Compound & Functional & Remark & Result \\
\hline
P4/mmm CoPt(100) on P-6m2 WC(10-10) & r2SCAN+rVV10 & - & work of separation per unit area 3.73 J/m^2; shortest film–substrate distance 1.81 angstrom; Φ(CoPt) − Φ(WC) -0.930 eV \\
AuSn(10-10)/Pb2O3(10-1) interface & r2SCAN+rVV10 & this method failed a lab check: work of separation & work of separation per unit area 1.50 J/m^2 \\